crystal & space group & case & functional & remark & result \\
\hline
TiPt2Al4 & R-3m & - & OFR2 & - & total magnetic moment per atom 0.12 μ_B/atom \\
Au3NbSe2Te2 & Cmm2 & on the lattice of Ag3NbSe2Te2 & DD-r²SCANH & - & calculated band-gap energy 1.42 eV \\
TiRh4Pt4 & Cm & - & r2SCAN & - & elastic stiffness C44 160 GPa; elastic stiffness C55 114 GPa; elastic stiffness C66 152 GPa; elastic stiffness C15 19.1 GPa; elastic stiffness C25 8.4 GPa; elastic stiffness C35 -34.1 GPa \\
film of crystalline Nb3TaC4 on a-ZrO2, interfacial oxygen 2 nm⁻² & - & - & r2SCAN & a learned potential made the glass; this method failed its lab check & effective workfunction Φ_eff 4.556 eV \\
GdNiIn2 & Cmcm & - & r2SCAN & - & bulk elastic modulus 86 GPa \\
CuInZrSeS2 & Cmcm & - & r2SCAN & - & principal EFG component V_zz at the Cu site 0.95 ×10²¹ V/m²; electric field gradient asymmetry η at the copper nucleus 0.02; absolute value of the nuclear quadrupole coupling constant of copper 5.04 MHz; highest nuclear quadrupole resonance frequency of copper 2.52 MHz; principal EFG component V_zz at the In site 2.94 ×10²¹ V/m²; electric field gradient asymmetry η at the indium nucleus 0.89 \\
Na2SbB3O8 & P21/c & - & HSE06 & - & calculated direct band gap 5.85 eV; calculated E_gap with SO coupling 5.85 eV; calculated lowest direct energy gap with spin–orbit effects 5.85 eV \\
Y4Si3 (3 1 0) & I-43d & - & r2SCAN & - & surface formation energy 1.37 J/m2 \\
ordered RuSn0.25Ge0.75 & R3 & - & r2SCAN & - & enthalpy of formation -0.17 eV/atom \\
Li4MnBr6F & F-43m & - & r²SCAN+U+rVV10 & - & unscreened plasma frequency 0.95 eV; √⟨v_F²⟩ 1.48 ×10⁵ m/s; ρλ 97.7 ×10⁻¹⁶ Ω m²; transport spin polarization P_t 100 % \\
MnFe3Al2 & Cmmm & external pressure of 8 GPa & PBEsol & - & d_max from Mn to its first coordination shell 2.415 angstrom; volume change -3.484 % \\
Rb2KCaCl5 & Immm & - & r²SCAN+rVV10 & - & effective electron mass in the a direction 0.47 mₑ; c-axis electron effective mass 0.50 mₑ; m_e* along b 0.53 mₑ \\
Sr2GaGeP & P21/m & - & r²SCAN+rVV10 shifted to the HSE06 gap & - & refractive index n along [010] at λ = 589 nm 3.31; RI at 589 nm (close to the ab-plane normal) 3.12; 589 nm refractive index along an indicatrix axis inclined at 5° to a 3.86 \\
Zr2O(AsO4)2 & Cmce & 300 K & r2SCAN & - & heat-carrier mean free path (median) 11 nm; median v_g of heat-carrying phonons 2.9 km s⁻¹; median phonon lifetime (heat-carrying modes) 2.9 ps \\
Cs3Li2CuTe3 & P-1 & - & r²SCAN+rVV10 & - & cell volume per atom 34.3 Å^3/atom \\
η-carbide Mo4Ni2C & - & - & r2SCAN & - & rate of change of the top mode's frequency with pressure 3.6 cm-1/GPa; γ_i of the highest-frequency mode 1.56; bulk modulus of elasticity 288 GPa \\
Cd2HgTe3 (0 1 0) & Imm2 & 13.8 Å slab & r2SCAN & - & conduction band minimum below the vacuum level 4.14 eV \\
amorphous CaO-doped SiO2 (10 mol% CaO) & - & - & r²SCAN with HSE06's shift & a learned potential made the glass & calculated E_g (Tauc) 7.21 eV; refractive index at 633 nm 1.497 \\
chalcopyrite zinc germanium phosphide & I-42d & - & HSE06 & - & HSE06 hole DOS mass 0.49 mₑ; HSE06 electron DOS mass 1.00 mₑ; hole Fermi surface complexity factor (HSE06) 1.2; minimum effective mass of holes over all directions at the HSE06 level 0.39 mₑ; HSE06 hole effective mass along the heaviest direction 0.45 mₑ; min[E_VB1(k) − E_VB2(k)] for the top two valence bands near the VBM (HSE06) 0.02 eV \\
ordered PbS0.5Se0.5 (1 1 0) & I41/amd & 4.2 Å slab & LAK & - & conduction band minimum below the vacuum level 2.97 eV \\
tin ditelluride (SnTe2) & P-3m1 & - & r²SCAN+rVV10 & - & mass per unit volume 6.71 g/cm^3; energy relative to competing phases 53 meV per atom; E_coh per atom 2.93 eV/atom; total density of states (TDOS) at E_F 0.52 per eV per atom \\
Hf2NiPdCu2Al2 & P-4m2 & - & r2SCAN & - & mean Bader effective charge Q_B of Hf 1.56 e; mean Bader effective charge Q_B of Ni -1.50 e; mean Bader effective charge Q_B of Pd -1.88 e; mean Bader effective charge Q_B of Cu -0.97 e; mean Bader effective charge Q_B of Al 1.09 e \\
ordered ScSe0.2S0.8 & R-3m & - & r2SCAN & - & real part of the dielectric function at 633 nm -5.6; absorptive part ε_2 of the complex permittivity for 633 nm light 2.8 \\
KAuS2O8 & P-1 & - & GW (G₀W₀@HSE06) & - & calculated minimum direct band gap 5.686 eV \\